crystal & symmetry & functional & result \\
\hline
W3Ru2CN4 & P3m1 & r2SCAN+rVV10 & cell volume 103.2 Å³; number of atoms in the cell 10; volume per atom 10.32 Å³ \\
In2CuPSe2 & I-4m2 & DFT (r2SCAN) & volume of the conventional unit cell 299.8 Å³; number of formula units Z 2 \\
BiSrBaCl & P4/mmm & DFT (r2SCAN) & unit cell volume 153.5 Å³; number of atoms in the cell 4 \\
MoY2N3 & P21/m & DFT (r2SCAN) & volume of the unit cell 153.8 Å³; number of formula units Z 2 \\
Lu3PBi2 & P-3m1 & SevenNet-0 (machine-learned potential) & volume of the unit cell (Z = 1) 159.7 Å³ \\
CuMg4O5 & P1 & r2SCAN+U & unit cell volume 560.4 Å³; number of atoms in the cell 60; volume per atom 9.340 Å³ \\
Co3RhSc4 & P4/mmm & DFT (r2SCAN) & cell volume V 123.1 Å³; number of formula units Z 1 \\
GaAlN2 & Pmc21 & PET-OMat-S (machine-learned potential) & volume of the conventional unit cell 89.42 Å³; number of formula units Z 2; volume per atom 11.18 Å³ \\
Sc2CaS4 & Fd-3m & DFT (r2SCAN) & unit-cell volume 1337 Å³; number of formula units Z 8; volume per atom 23.88 Å³ \\
Pt7Ge3Si & P-6m2 & hybrid DFT (HSE06) & conventional cell volume (11 atoms) 174.3 Å³ \\
Hg2As3P & Pm & DFT (r2SCAN) & unit cell volume 160.4 Å³; number of formula units Z 1; volume per atom 26.73 Å³ \\
dicopper trioxide & Fdd2 & r2SCAN+U & unit cell volume (40 atoms) 394.8 Å³ \\
PdBi3Ag20F32 & I-42m & DFT (r2SCAN) & unit cell volume 1633 Å³; number of formula units Z 2; volume per atom 14.58 Å³ \\
WAs & P4/nmm & DFT (r2SCAN) & cell volume (4 atoms) 62.84 Å³ \\
V2TaGe6 & C222 & DFT (PBEsol) & volume of the unit cell 266.5 Å³; number of formula units Z 2; volume per atom 14.80 Å³ \\
ZnSiSb2 & P3m1 & PET-OMAD-S (machine-learned potential) & unit cell volume (Z = 1) 109.0 Å³ \\